Simulation summary

r²SCAN with spin–orbit coupling predicts that FeCoPd4 in P4/mmm has a spin magnetisation of 0.90 T.